Calculated properties

When InPtPdLa (R3m, #160) is calculated with r2SCAN, the wavelength (dip in reflectance) is 440 nm and the reflectance (dip in reflectance) is 40 %. When InHg₂Eu (Fm3̄m, #225) is calculated with r2SCAN, the wavelength (dip in reflectance) is 410 nm and the reflectance (dip in reflectance) is 46 %. We ran r2SCAN on ordered CuIn₀.₅Ga₁.₅ (P4̄m2, #115) and found that its wavelength (dip in reflectance) is 690 nm and its reflectance (dip in reflectance) is 57 %. We ran r2SCAN on Cr₃MoN (Pm3̄m, #221) and found that its wavelength (dip in reflectance) is 490 nm and its reflectance (dip in reflectance) is 55 %. When Ga₂Mg₆Sr (P4/mmm, #123) is calculated with r2SCAN, the wavelength (dip in reflectance) is 680 nm and the reflectance (dip in reflectance) is 70 %. We ran r2SCAN on YAg6Al6 (Immm) and found that its wavelength (dip in reflectance) is 520 nm and its reflectance (dip in reflectance) is 57 %. When Na5CeO4 (C2/m) is calculated with r²SCAN+U, the wavelength (dip in reflectance) is 470 nm and the reflectance (dip in reflectance) is 6 %. When BeCuScP₂ (P3m1, #156) is calculated with r2SCAN, the wavelength (dip in reflectance) is 430 nm and the reflectance (dip in reflectance) is 39 %.